When KBe2(BO3)F2 [R32] is calculated with r²SCAN, the √⟨u_c²⟩ of K at 298 K is 0.167 angstrom, the rms thermal displacement of K atoms normal to the c axis at 298 K is 0.131 angstrom, the √⟨u_c²⟩ of Be at 298 K is 0.129 angstrom, the rms thermal displacement of Be atoms normal to the c axis at 298 K is 0.076 angstrom, the √⟨u_c²⟩ of B at 298 K is 0.132 angstrom and the rms thermal displacement of B atoms normal to the c axis at 298 K is 0.063 angstrom.

When C12H10MnN2O6 [C2/c] is calculated with r2SCAN+rVV10, the number of 2p electrons per carbon atom in filled states is 2.4, the occupied C 2p band centre relative to the VBM is -6.17 eV, the number of 2p electrons per oxygen atom in filled states is 4.8 and the occupied O 2p band centre relative to the VBM is -4.83 eV.

When Zr3C [R-3m] is calculated with r²SCAN, the dip position in the reflection spectrum is 600 nm and the dip reflectance is 36 %.

We ran r²SCAN on ordered Rb1.5K0.5CO3 [P-3m1] and found that its NN C–O separation is 1.29 angstrom, its NN K–O separation is 2.68 angstrom and its NN Rb–O separation is 2.84 angstrom.

When AuPdCa2 [P21/m] is calculated with r²SCAN, the D(E_F) with spin-orbit interaction is 0.36 per eV per atom.

When CoHfLa [P4/nmm] is calculated with r²SCAN, the dip position in the reflection spectrum is 510 nm and the dip reflectance is 50 %.

We ran r2SCAN+rVV10 on P-421c Pd4Se(001) on top of I4/mmm BaO2(001) and found that its minimum interfacial distance is 2.19 angstrom and its interface dipole potential step ΔV is 1.20 eV.

When Sn2Sr5As6 [Pbam] is calculated with r2SCAN+rVV10, the electron effective mass along the c axis is 0.13 m_e, the m_e* along b is 0.22 m_e and the m_e* along a is 0.24 m_e.

When Co4FeW [F-43m] is calculated with HSE, the net magnetic moment μ is 1.67 μB/atom.

When Ba6TeSe5 [C2/m] is calculated with r2SCAN+rVV10, the highest phonon frequency ω_max is 171 cm^-1, the ω_LO,max at Γ is 171 cm^-1, the average phonon frequency ⟨ω⟩ is 95 cm^-1, the Θ_D from the first moment of the phonon DOS is 182 K, the largest phonon DOS gap is 0 cm^-1 and the ZPE is 17.7 meV per atom.

When Ta2La3N5Se2 [I4/mmm] is calculated with HSE, the calculated smallest direct gap is 0.89 eV, the bandgap calculated with spin–orbit coupling (SOC) is 0.71 eV and the calculated direct gap E_g,dir with spin-orbit coupling included is 0.71 eV.

When YCoC [P42/mmc] is calculated with r²SCAN, the mean linear thermal expansion coefficient at 300 K within the full quasi-harmonic approximation (r2SCAN) is 5.8 10⁻⁶/K and the fraction of the positive contribution to thermal expansion canceled by modes with negative Grüneisen parameters at 300 K (r2SCAN) is 3 %.

We ran r²SCAN on Cu3CaP2 [C2/m] and found that its PDOS(E_F) of calcium 3d orbitals per eV per atom of Ca is 0.15, its PDOS(E_F) of copper 3d orbitals per eV per atom of Cu is 0.072 and its PDOS(E_F) of phosphorus 3p orbitals per eV per atom of P is 0.21.

We ran r²SCAN on MoLaN2 [P4/mmm] and found that its B_0 is 191 GPa.

We ran r2SCAN+rVV10 on Y4GeTe4 [C2/m] and found that its D(E_F) with spin-orbit interaction is 0.03 per eV per atom.

When TaSnTi2O8 [Cmmm] is calculated with r2SCAN+U, the B_0 is 228 GPa.

We ran full matrix elements in PBEsol, on HSE06's bands on BeSiP2 [I-42d] and found that its μ_e from full e–ph matrix elements is 560 cm²/Vs and its mobility of holes computed using the full matrix elements is 320 cm²/Vs.

We ran r²SCAN on AuPdCa3 [P21/c] and found that its DOS at the Fermi level is 0.54 per eV per atom.

When V2LaSr5O7N3 [P21] is calculated with r²SCAN, the formation energy from the elements is -2.59 eV per atom.

We ran GGA-PBEsol on Al2Co3Ti [P4/mmm] and found that its minimum optical phonon frequency ω_min at the Γ point (imaginary modes negative) is 150.7 cm^-1.

When Hg3PaS2Cl6 [C2/m] is calculated with r2SCAN+rVV10, the μ_0M_s is 0.032 T and the degree of spin polarisation at the Fermi energy is 79 %.

We ran HSE06 + SOC on electron carriers in FeMg2Na2H8 [Pbam] and found that its thermopower at 300 K for a doping level of 1e+18 cm⁻³ is -524 μV/K, its thermopower at 300 K for a doping level of 1e+19 cm⁻³ is -330 μV/K, its thermopower at 300 K for a doping level of 1e+20 cm⁻³ is -172 μV/K and its thermopower at 300 K for a doping level of 1e+21 cm⁻³ is -65 μV/K.

We ran HSE on a Mn-on-La substitution in melt-quenched amorphous La0.4O0.6 (site-averaged) (remark: this method failed its lab check; a learned potential made the glass) and found that its transition level (0/+2) above E_v is 1.12 eV and its transition level (0/+2) below E_c is 3.64 eV.

When RbNiNpSe3 [P21/m] is calculated with r2SCAN+rVV10, the NN Ni–Se separation is 2.38 angstrom, the NN Np–Se separation is 2.84 angstrom and the NN Rb–Se separation is 3.43 angstrom.

We ran r²SCAN on Cu2Bi2YO4Se2 [I4/mmm] and found that its spectral width of the indefinite-permittivity range is 0.42 eV and its average interband ε₂ between 800 and 2500 nm is 3.8.

We ran r²SCAN on Cu5AgP [P4/mmm] and found that its formation energy from the elements is 0.03 eV per atom.

We ran HSE06 (with r2SCAN's spin-orbit coupling added) on rhombohedral perovskite AlBiO3 (gap: HSE06, wavelength: 589, thickness: 500) and found that its bandgap calculated with spin–orbit coupling (SOC) is 3.62 eV and its calculated offset of the smallest direct gap above the band gap in the presence of spin-orbit interaction is 0.02 eV.

We ran r2SCAN+rVV10 on KPuSnS3 [P21/m] and found that its bulk interlayer spacing is 11.00 angstrom and its closest interlayer contact distance is 3.41 angstrom.

We ran r2SCAN+U shifted to the HSE06 gap on VAlLi2O4 [P-1] and found that its long-wavelength limit of the optical refractive index n_∞ is 1.89, its electronic contribution to the dielectric constant is 3.56, its n(589 nm) is 1.94, its static electronic birefringence is 0.214, its Δn(589 nm) is 0.301 and its Abbe number is 14.

When La5ON4 [I4/m] is calculated with GGA-PBEsol, the modulus of elasticity in shear is 70 GPa and the modulus of elasticity is 180 GPa.

When Y2OS2 [P21/c] is calculated with r2SCAN + SOC, the valence-band spin splitting is 0.00 meV, the linear-in-k valence-band spin-splitting parameter is 0.00 eV Å, the CB spin splitting is 0.00 meV and the spin-splitting parameter α of the conduction band is 0.00 eV Å.

We ran r²SCAN on SnIn3Ni [C2/m] and found that its intraband plasma frequency is 5.68 eV, its √⟨v_F²⟩ is 7.96 ×10⁵ m/s, its ρ_0λ product is 12.8 ×10⁻¹⁶ Ω m², its minimum plasma frequency is 5.48 eV, its largest principal plasma frequency is 5.89 eV and its ρλ product along the best axis is 12.1 ×10⁻¹⁶ Ω m².